{"compound": "Zr-Mn-Al compound Zr2MnAl", "space_group": "No. 123", "method": "r2SCAN", "mean spins with what they induce (Mn) [μB]": 2.84}
{"compound": "NiIrF6", "space_group": "R-3", "method": "r2SCAN+U", "mean spins with what they induce (Ni) [μB]": 2, "mean spins with what they induce (Ir) [μB]": 1}
{"compound": "Ca2VPt3Si4", "space_group": "P-4m2", "method": "r2SCAN", "remark": "With all its spins parallel, the crystal lies 25 meV per spin above this order in r2SCAN, which is far less than in the model. So its spins don't follow the model, and none of these values can be relied on", "mean spins with what they induce (V) [μB]": 2.2}
{"compound": "Sc-Zr-Sn compound Sc2ZrSn", "space_group": "No. 123", "method": "r2SCAN", "mean spins with what they induce (Sc) [μB]": 0.65, "mean spins with what they induce (Zr) [μB]": 1.04}
{"compound": "barium neodymium molybdenum oxide Ba2NdMoO6", "space_group": "No. 2", "method": "r2SCAN+U", "mean spins with what they induce (Mo) [μB]": 1}
{"compound": "CaRhAsO6", "space_group": "No. 163", "method": "r2SCAN", "mean spins with what they induce (Rh) [μB]": 1.99}
{"compound": "Sr-Mn-Al compound SrMnAl3", "space_group": "No. 221", "method": "r2SCAN", "remark": "With all its spins parallel, the crystal lies 146 meV per spin above this order in r2SCAN, which is far less than in the model. So its spins don't follow the model, and none of these values can be relied on", "mean spins with what they induce (Mn) [μB]": 1.28}
{"compound": "rubidium sodium mercury fluoride Rb3Na2HgF9", "space_group": "No. 164", "method": "r2SCAN", "mean spins with what they induce (Hg) [μB]": 1.99}
{"compound": "zinc iron rhodium oxide Zn2Fe3RhO8", "space_group": "No. 166", "method": "r2SCAN+U", "mean spins with what they induce (Fe) [μB]": 5}
{"compound": "cerium nickel bromide CeNiBr6", "space_group": "No. 162", "method": "r2SCAN+U+rVV10", "mean spins with what they induce (Ni) [μB]": 2}
{"compound": "gadolinium niobium oxide GdNbO4", "space_group": "No. 13", "method": "r2SCAN", "mean spins with what they induce (Gd) [μB]": 7}
{"compound": "Ca2CrAsO6", "space_group": "No. 11", "method": "r2SCAN+U", "mean spins with what they induce (Cr) [μB]": 3}
{"compound": "ZrTi2AgN", "space_group": "P4/mmm", "method": "r2SCAN", "mean spins with what they induce (Ti) [μB]": 0.57}
{"compound": "cesium potassium palladium fluoride CsK2PdF6", "space_group": "No. 14", "method": "r2SCAN", "mean spins with what they induce (Pd) [μB]": 1}
{"compound": "EuY2Se4", "space_group": "Pnma", "method": "r2SCAN+U", "mean spins with what they induce (Eu) [μB]": 6.98}
{"compound": "SrV(BO3)2", "space_group": "No. 2", "method": "r2SCAN+U", "mean spins with what they induce (V) [μB]": 1}